Computed values

IrLaSc [Pnma]; r2SCAN; quadrupole coupling size (Sc) 6.99 MHz; highest NQR line (Sc) 1.35 MHz
Br₆CoZn₂ [Ibam]; r2SCAN+U+rVV10; quadrupole coupling size (Co) 31.2 MHz; highest NQR line (Co) 6.44 MHz
BaGdLiS₃ [Cmcm]; r2SCAN; quadrupole coupling size (Ba) 6.80 MHz; highest NQR line (Ba) 3.57 MHz; field gradient Vzz (Gd) 3.97 ×10²¹ V/m²; field gradient's asymmetry (Gd) 0.53; quadrupole coupling size (Gd) 122 MHz; highest NQR line (Gd) 63.7 MHz
CsKSnSe2S [C2/m]; r2SCAN+rVV10; quadrupole coupling size (K) 0.573 MHz; highest NQR line (K) 0.293 MHz; field gradient Vzz (Sn) -12.8 ×10²¹ V/m²; field gradient's asymmetry (Sn) 0.93; field gradient Vzz (S) -12.6 ×10²¹ V/m²; field gradient's asymmetry (S) 0.47
SrCaZnBi2 [Cmc21]; r2SCAN+rVV10; quadrupole coupling size (Ca) 0.983 MHz; highest NQR line (Ca) 0.211 MHz; field gradient Vzz (Zn) 1.91 ×10²¹ V/m²; field gradient's asymmetry (Zn) 0.49; quadrupole coupling size (Zn) 5.64 MHz; highest NQR line (Zn) 1.62 MHz
H₃MgNi₂ [Cmce]; r2SCAN; quadrupole coupling size (Ni) 6.76 MHz; highest NQR line (Ni) 3.41 MHz
C₁₄H₂₀Cl₂N₂Na₂O₇S₂ [C2]; r2SCAN+rVV10; quadrupole coupling size (N) 6.48 MHz; highest NQR line (N) 6.34 MHz; field gradient Vzz (S) 1.26 ×10²¹ V/m²; field gradient's asymmetry (S) 0.96; quadrupole coupling size (S) 2.11 MHz; highest NQR line (S) 1.21 MHz
MgNbO₆Ta [P3̄1c]; r2SCAN; quadrupole coupling size (Ta) 1105 MHz; highest NQR line (Ta) 237 MHz; field gradient Vzz (Nb) 5.34 ×10²¹ V/m²; field gradient's asymmetry (Nb) 0.00; quadrupole coupling size (Nb) 41.3 MHz; highest NQR line (Nb) 6.89 MHz
H₂Li₂Pt [Immm]; r2SCAN; quadrupole coupling size (H) 0.093 MHz; highest NQR line (H) 0.071 MHz
Al₂Ge₂InRhSc₃ [Amm2]; r2SCAN; quadrupole coupling size (Ge) 30.3 MHz; highest NQR line (Ge) 4.92 MHz
B₆Mg₂Nb [P6/mmm]; r2SCAN; quadrupole coupling size (Nb) 40.6 MHz; highest NQR line (Nb) 6.76 MHz; field gradient Vzz (B) 1.03 ×10²¹ V/m²; field gradient's asymmetry (B) 0.16; quadrupole coupling size (B) 1.01 MHz; highest NQR line (B) 0.506 MHz
AgF₆TlZr [P312]; r2SCAN; quadrupole coupling size (Zr) 10.8 MHz; highest NQR line (Zr) 3.23 MHz; field gradient Vzz (F) -2.41 ×10²¹ V/m²; field gradient's asymmetry (F) 0.59
C₁₂H₁₆N₂NiO₈ [P1̄]; r2SCAN+rVV10; quadrupole coupling size (Ni) 18.8 MHz; highest NQR line (Ni) 9.56 MHz
CsP₂S₅ScSe₂ [C2]; r2SCAN+rVV10; quadrupole coupling size (Sc) 6.32 MHz; highest NQR line (Sc) 1.33 MHz; field gradient Vzz (P) 3.39 ×10²¹ V/m²; field gradient's asymmetry (P) 0.16; field gradient Vzz (Se) 47.2 ×10²¹ V/m²; field gradient's asymmetry (Se) 0.14
Ca₂InSi₂ [Cmmm]; r2SCAN; quadrupole coupling size (In) 90.1 MHz; highest NQR line (In) 14.7 MHz; field gradient Vzz (Si) -2.58 ×10²¹ V/m²; field gradient's asymmetry (Si) 0.58
GaLa₂Mg [Cmcm]; r2SCAN; quadrupole coupling size (Mg) 2.79 MHz; highest NQR line (Mg) 0.834 MHz; field gradient Vzz (Ga) 3.58 ×10²¹ V/m²; field gradient's asymmetry (Ga) 0.41; quadrupole coupling size (Ga) 14.8 MHz; highest NQR line (Ga) 7.59 MHz
O₅SiTiZn [Cc]; r2SCAN; quadrupole coupling size (Ti) 14.0 MHz; highest NQR line (Ti) 2.93 MHz; field gradient Vzz (Si) -0.96 ×10²¹ V/m²; field gradient's asymmetry (Si) 0.28
CuGa₂Te₄ [P4̄2m]; r2SCAN+rVV10; quadrupole coupling size (Ga) 3.57 MHz; highest NQR line (Ga) 1.79 MHz; field gradient Vzz (Te) -19.8 ×10²¹ V/m²; field gradient's asymmetry (Te) 0.87
CoRuSb₆ [C2/m]; r2SCAN; quadrupole coupling size (Ru) 36.9 MHz; highest NQR line (Ru) 11.0 MHz
BiIO₂Pb [Cmcm]; r2SCAN; quadrupole coupling size (I) 153 MHz; highest NQR line (I) 45.9 MHz
Cu₂GaSr [P6₃/mmc]; r2SCAN; quadrupole coupling size (Cu) 34.1 MHz; highest NQR line (Cu) 17.0 MHz; field gradient Vzz (Ga) 9.42 ×10²¹ V/m²; field gradient's asymmetry (Ga) 0.00; quadrupole coupling size (Ga) 39.0 MHz; highest NQR line (Ga) 19.5 MHz
BiSbSr [P2₁/m]; r2SCAN+rVV10; quadrupole coupling size (Bi) 835 MHz; highest NQR line (Bi) 139 MHz; field gradient Vzz (Sb) -46.5 ×10²¹ V/m²; field gradient's asymmetry (Sb) 0.02; quadrupole coupling size (Sb) 611 MHz; highest NQR line (Sb) 183 MHz
Mg3Zr2NbN6 [C2/m]; r2SCAN; quadrupole coupling size (Nb) 23.8 MHz; highest NQR line (Nb) 3.94 MHz
AcFrO₂ [P6₃/mmc]; r2SCAN; quadrupole coupling size (O) 0.609 MHz; highest NQR line (O) 0.183 MHz